First-principles data

At the DFT-r2SCAN level, orthorhombic Zn₅Co₆Ta (Cmmm, No. 65) shows a distance to the convex hull of 101 meV atom⁻¹, a cohesive energy of 3.65 eV per atom, a N(EF) of 0.46 per eV per atom, a bare Sommerfeld coefficient of 13.1 mJ/(mol K²), a density ρ of 9.78 g cm⁻³ and a ΔEf with SOC of -0.011 eV per atom. According to PBEsol+DMFT, tetragonal Ga₄Mo₂Zr (I4/mmm, No. 139) has a Sommerfeld coefficient of 8.652 mJ/(mol K²). According to DFT-r2SCAN, monoclinic Sc₄GeSeS₂ (P2/m, No. 10) has a distance to the convex hull of 19 meV atom⁻¹, a cohesive energy of 5.33 eV per atom, a N(EF) of 0.36 per eV per atom, a bare Sommerfeld coefficient of 6.80 mJ/(mol K²) and a density ρ of 4.27 g cm⁻³. According to PBEsol+DMFT, trigonal VTiN₂ (P-3m1, No. 164) (3 + 3 superlattice) has a Sommerfeld coefficient of 12.372 mJ/(mol K²). At the DFT-r2SCAN level, tetragonal Al₂LaSr₂O₇ (I4/mmm, No. 139) shows a distance to the convex hull of 36 meV atom⁻¹, a cohesive energy of 6.09 eV per atom, a N(EF) of 0.46 per eV per atom, a bare Sommerfeld coefficient of 12.8 mJ/(mol K²) and a density ρ of 5.53 g cm⁻³. According to PET-MAD, harmonic, at constant volume, on a structure that the potential relaxed and DFT didn't, trigonal VCu₃O₃ (P-3, No. 147) has a lattice specific heat Cv at 298 K (harmonic phonons, ML potential) of 144.2 J/(mol K). At the r2SCAN+rVV10 level, monoclinic CuAsSe₂ (Cm, No. 8) shows a distance to the convex hull of 116 meV atom⁻¹, a cohesive energy of 3.20 eV per atom, a N(EF) of 0.09 per eV per atom, a bare Sommerfeld coefficient of 0.88 mJ/(mol K²) and a density ρ of 5.13 g cm⁻³. At the DFT-r2SCAN level, orthorhombic AlCuTeS (I2₁2₁2₁, No. 24) shows a lattice vibrational entropy at 50 K of 17.2 J/(mol K), a lattice vibrational entropy at 100 K of 47.2 J/(mol K), a lattice vibrational entropy at 200 K of 96.0 J/(mol K), a lattice vibrational entropy at 298 K of 130.8 J/(mol K), a lattice vibrational entropy at 600 K of 196.8 J/(mol K) and a lattice vibrational entropy at 1000 K of 247.2 J/(mol K). At the DFT-r2SCAN level, HfTi2Ni4As4 (Pm) shows a distance to the convex hull of 0.0 meV atom⁻¹, a cohesive energy of 4.94 eV per atom, a N(EF) of 0.21 per eV per atom, a bare Sommerfeld coefficient of 5.4 mJ/(mol K²), a density ρ of 8.19 g cm⁻³ and a ΔEf with SOC of -0.775 eV per atom. According to DFT-r2SCAN, orthorhombic Sn₃Pd (Cmcm, No. 63) has a distance to the convex hull of 156 meV atom⁻¹, a cohesive energy of 3.57 eV per atom, a N(EF) of 0.43 per eV per atom, a bare Sommerfeld coefficient of 4.08 mJ/(mol K²), a density ρ of 8.23 g cm⁻³ and a ΔEf with SOC of -0.090 eV per atom. According to DFT-r2SCAN, tetragonal Zn₂Mg₂Sr (I4/mmm, No. 139) has a distance to the convex hull of 0.0 meV atom⁻¹, a cohesive energy of 1.81 eV per atom, a N(EF) of 0.54 per eV per atom, a bare Sommerfeld coefficient of 6.40 mJ/(mol K²) and a density ρ of 3.70 g cm⁻³. At the r2SCAN, quasi-harmonic to first order, at constant pressure, with the electrons' part, if any level, Ca2Ta2O7 (Fd-3m) shows a constant-pressure heat capacity Cp at room temperature computed with the r2SCAN functional of 217 J/(mol K). According to PBEsol+DMFT, CoPdAs (F-43m) has a Sommerfeld coefficient of 9.573 mJ/(mol K²). According to PBEsol+DMFT, orthorhombic Ru₂C (Pnnm, No. 58) has a Sommerfeld coefficient of 8.724 mJ/(mol K²). According to DFT-r2SCAN, Zr2CrCoIr2Al2 (P-4m2) has a distance to the convex hull of 45 meV atom⁻¹, a cohesive energy of 5.87 eV per atom, a N(EF) of 0.28 per eV per atom, a bare Sommerfeld coefficient of 5.20 mJ/(mol K²), a density ρ of 9.78 g cm⁻³ and a ΔEf with SOC of -0.740 eV per atom. According to DFT-r2SCAN, tetragonal AgPd₅Sc₄ (P4/mmm, No. 123) has a distance to the convex hull of 28 meV atom⁻¹, a cohesive energy of 4.75 eV per atom, a N(EF) of 0.56 per eV per atom, a bare Sommerfeld coefficient of 13.3 mJ/(mol K²) and a density ρ of 7.82 g cm⁻³. At the DFT-r2SCAN level, Sr3Si2B6O16 (P-1) shows a lattice vibrational entropy at 50 K of 22 J/(mol K), a lattice vibrational entropy at 100 K of 86 J/(mol K), a lattice vibrational entropy at 200 K of 230 J/(mol K), a lattice vibrational entropy at 298 K of 362 J/(mol K), a lattice vibrational entropy at 600 K of 697 J/(mol K) and a lattice vibrational entropy at 1000 K of 999 J/(mol K). According to r2SCAN+U, orthorhombic NiCu₂GeO₄ (Fmm2, No. 42) has a distance to the convex hull of 217 meV atom⁻¹, a N(EF) of 0.13 per eV per atom, a bare Sommerfeld coefficient of 2.40 mJ/(mol K²) and a density ρ of 5.78 g cm⁻³. According to DFT-r2SCAN, tetragonal AuRhHf (I4mm, No. 107) has a distance to the convex hull of 37 meV atom⁻¹, a cohesive energy of 5.82 eV per atom, a N(EF) of 0.67 per eV per atom, a bare Sommerfeld coefficient of 4.74 mJ/(mol K²), a density ρ of 15.35 g cm⁻³ and a ΔEf with SOC of -0.762 eV per atom. At the DFT-r2SCAN level, Sc3Pt4Si4 (Immm) shows a distance to the convex hull of 21 meV atom⁻¹, a cohesive energy of 6.01 eV per atom, a N(EF) of 0.32 per eV per atom, a bare Sommerfeld coefficient of 8.2 mJ/(mol K²), a density ρ of 9.60 g cm⁻³ and a ΔEf with SOC of -1.139 eV per atom. According to DFT-r2SCAN, monoclinic V₂TiLi₂S₆ (C2/m, No. 12) has a distance to the convex hull of 1 meV atom⁻¹, a cohesive energy of 4.58 eV per atom, a N(EF) of 0.14 per eV per atom, a bare Sommerfeld coefficient of 3.7 mJ/(mol K²) and a density ρ of 3.13 g cm⁻³. According to r2SCAN+rVV10, orthorhombic CdCs₂Br₄ (Pnma, No. 62) has a lattice vibrational entropy at 50 K of 119.0 J/(mol K), a lattice vibrational entropy at 100 K of 214.9 J/(mol K), a lattice vibrational entropy at 200 K of 327.6 J/(mol K), a lattice vibrational entropy at 298 K of 395.5 J/(mol K), a lattice vibrational entropy at 600 K of 516.6 J/(mol K) and a lattice vibrational entropy at 1000 K of 605.5 J/(mol K). At the PBEsol+DMFT level, the tetragonal CoSc₂Mg₂ (110) surface (I4/mmm, No. 139) (8.8 Å film) shows a Sommerfeld coefficient of 9.250 mJ/(mol K²). According to DFT-r2SCAN, tetragonal W₄Ta₃ (I4/mmm, No. 139) has a distance to the convex hull of 17 meV atom⁻¹, a cohesive energy of 8.06 eV per atom, a N(EF) of 0.51 per eV per atom, a bare Sommerfeld coefficient of 8.40 mJ/(mol K²), a density ρ of 18.19 g cm⁻³ and a ΔEf with SOC of -0.094 eV per atom. At the r2SCAN, harmonic level, monoclinic AlGa₂AsSe₃ (Cm, No. 8) (element: Se) shows a r2SCAN first phonon gap ω_top/ω_bottom (no gap = 1) of 1.14, a ZPVE (r²SCAN) of 33.9 meV atom⁻¹, a vibrational entropy S_vib at 298 K (r2SCAN) of 235.2 J/(mol K), a selenium phonon band centre ωav (r2SCAN) of 145 cm⁻¹ and a mean force constant of Se (r2SCAN) of 128 N/m. At the DFT-r2SCAN level, Sc6Ga2C (Fm-3m) shows a lowest ω_opt(Γ) (< 0 if imaginary) of 66.26 cm⁻¹, a mean linear expansion coefficient α at room temperature of 10.92 ppm/°C, an overall Grueneisen parameter (T = 300 K) of 1.337, a heat capacity Cp at room temperature of 208.71 J/(mol K) and an absolute entropy at 298.15 K of 267.48 J/(mol K). According to DFT-r2SCAN, orthorhombic GaYCaGe (Amm2, No. 38) has a distance to the convex hull of 42 meV atom⁻¹, a cohesive energy of 4.00 eV per atom, a N(EF) of 0.51 per eV per atom, a bare Sommerfeld coefficient of 4.80 mJ/(mol K²) and a density ρ of 4.68 g cm⁻³. At the PBEsol+DMFT level, monoclinic Fe₂Sr₂As₂N (C2/m, No. 12) shows a Sommerfeld coefficient of 15.344 mJ/(mol K²). According to PBEsol+DMFT, trigonal VPt₃Se₂Te₆ (P3m1, No. 156) has a Sommerfeld coefficient of 24.55 mJ/(mol K²). According to DFT-r2SCAN, YSc2MgAu4 (R-3m) has a distance to the convex hull of 31 meV atom⁻¹, a cohesive energy of 4.26 eV per atom, a N(EF) of 0.45 per eV per atom, a bare Sommerfeld coefficient of 8.40 mJ/(mol K²), a density ρ of 10.29 g cm⁻³ and a ΔEf with SOC of -0.844 eV per atom. At the PBEsol+DMFT level, B19 VPt (Pmma) (+1.5% uniaxial strain along [001]) shows a Sommerfeld coefficient of 6.632 mJ/(mol K²). According to DFT-r2SCAN, Zr2Pt2AlBi (I-42d) has a lattice vibrational entropy at 50 K of 22.2 J/(mol K), a lattice vibrational entropy at 100 K of 71.4 J/(mol K), a lattice vibrational entropy at 200 K of 152.4 J/(mol K), a lattice vibrational entropy at 298 K of 207.6 J/(mol K), a lattice vibrational entropy at 600 K of 309.0 J/(mol K) and a lattice vibrational entropy at 1000 K of 384.6 J/(mol K).